Calculated properties

1. Mg₂Co₁₀As₃P (C2): MACE-MPA-0 (machine-learned potential) volume of the unit cell 410.9 Å³, number of formula units Z 2